Computed values

r2SCAN+U gives Zn2WO4 (zinc tungsten oxide) (No. 15) an elastic tensor component C11 of 147 GPa, an elastic tensor component C12 of 49.5 GPa, an elastic tensor component C13 of 92.6 GPa, an elastic tensor component C22 of 106 GPa, an elastic tensor component C23 of 77.0 GPa and an elastic tensor component C33 of 231 GPa.